Computed values

With r2SCAN+rVV10, we obtain for triclinic C22H18CuEr2N2O18 (P-1) a stiffness coefficient c11 of 44.5 GPa, a stiffness coefficient c12 of 14.1 GPa, a stiffness coefficient c13 of 24.7 GPa, a stiffness coefficient c22 of 29.1 GPa, a stiffness coefficient c23 of 16.5 GPa and a stiffness coefficient c33 of 39.6 GPa.